r2SCANh gives rhombohedral MnW6O12 [No. 148] a theoretical band gap Eg of 1.91 eV. r2SCAN+rVV10 gives C7H11NO7 [P21] a theoretical band gap Eg of 3.54 eV. DSH predicts that NaK2Rb2F5 [C2/m] has a theoretical band gap Eg of 12.11 eV. DFT-HSE06 predicts that Zr10MnW [P-1] has a theoretical band gap Eg of 0.00 eV.